r2SCAN gives hexagonal Al3Ge2Hf3Mn in P-62m a modulus of rigidity (G) of 86.5 GPa, an E-modulus of 213 GPa, a Poisson ratio (ν) of 0.23, a volumetric mass density of 9.05 g/cm3, a bulk modulus B of 130 GPa and a universal anisotropic index of 0.34. r2SCAN predicts that rhombohedral GaNi2Sc4Zn in R-3m has a Ni-site Vzz of -0.04 ×10²¹ V/m², a Zn-site Vzz of -0.06 ×10²¹ V/m², an EFG asymmetry parameter η at the Zn site of 0.00, a Zn quadrupolar coupling constant CQ (absolute value) of 0.176 MHz, a highest Zn NQR frequency of 0.053 MHz and a Ga-site Vzz of -0.14 ×10²¹ V/m².